Calculated properties

EAM (force field) predicts that Mg3Cu5 in C222 has a volume of the conventional unit cell (Z = 2) of 256.6 Å³.
r²SCAN+rVV10 predicts that Al1 Ba1 Be1 I7 in P1 has a unit cell volume (Z = 2) of 833.4 Å³.
DFT (PBEsol) predicts that N1 Ru1 Ta1 in P4/nmm has a cell volume (Z = 2) of 70.62 Å³ and a volume per atom of 11.77 Å³.
DFT-LDA predicts that Hg1 Li1 Pt1 Ta1 in F4̄3m has a conventional cell volume (Z = 4) of 245.6 Å³ and a volume per atom of 15.35 Å³.
HSE06 hybrid DFT gives NiGeO2 in P1 a unit-cell volume of 104.2 Å³, a number of formula units Z of 2 and a volume per atom of 13.03 Å³.
SevenNet-l3i5+D3(BJ) (machine-learned potential) predicts that disilicon dinitride oxide in Cmc2₁ has a cell volume V (Z = 4) of 238.0 Å³.
r2SCAN meta-GGA predicts that Al7 As1 Sc1 in P4/nmm has a cell volume V (18 atoms) of 303.1 Å³.
DFT (PBEsol) predicts that In1 Pd2 in C2/m has a unit cell volume of 193.7 Å³ and a number of atoms in the cell of 12.
r2SCAN meta-GGA predicts that YbNiC2 in Amm2 has a unit-cell volume of 94.75 Å³ and a number of atoms in the cell of 8.
r2SCAN meta-GGA gives Mg2HgZnSeTe3 in Amm2 a unit cell volume of 990.5 Å³ and a number of formula units Z of 4.
PBEsol+D3 predicts that rock-salt sodium fluoride in Fm3̄m has a cell volume (8 atoms) of 97.47 Å³ and a volume per atom of 12.18 Å³.
PBEsol0 gives chalcopyrite cadmium germanium diarsenide a volume of the conventional unit cell (16 atoms) of 391.2 Å³.
DFT (PBEsol) predicts that In1 Rh4 Sn6 in I4̄2m has a conventional cell volume (Z = 2) of 456.1 Å³.
PET-OMat-S (machine-learned potential) predicts that Ag3 Co4 Ni1 in R3̄m has a cell volume V (hexagonal axes) of 324.1 Å³ and a number of atoms in the cell of 24.
PET-OMAD-S (machine-learned potential) gives NaBeAs in P63/mmc a unit-cell volume (Z = 2) of 111.5 Å³.
MACE-MPA-0 (machine-learned potential) gives B8 baria a unit cell volume of 86.53 Å³, a number of formula units Z of 2 and a volume per atom of 21.63 Å³.
r2SCAN meta-GGA predicts that Co1 Pd1 Rh1 in P3m1 has a unit cell volume (Z = 1) of 40.35 Å³.
rev-vdW-DF2 predicts that Mo3 S4 Se4 Ta1 in P3m1 has a unit cell volume (12 atoms) of 233.9 Å³.
r2SCAN meta-GGA predicts that Ba5Mo3Tc2O15 in R-3m has a unit cell volume (hexagonal axes, 75 atoms) of 990.8 Å³.
r²SCAN+rVV10 predicts that Cs1 Ga1 Sb4 Se12 Si2 in P4̄2c has a cell volume V of 1174 Å³ and a number of atoms in the cell of 40.
DFT (PBE) predicts that lithium nickel dioxide in Imma has a volume of the conventional unit cell of 265.6 Å³ and a number of atoms in the cell of 32.
r2SCAN meta-GGA gives O3 Pb1 Pt2 in Cmmm a volume of the conventional unit cell (12 atoms) of 185.3 Å³.
r2SCAN meta-GGA predicts that Ag3 Ca8 Zn1 in P422 has a unit cell volume of 372.5 Å³ and a number of atoms in the cell of 12.
DFT (PBE) gives β-aluminum trihydride a unit cell volume of 744.9 Å³ and a number of atoms in the cell of 64.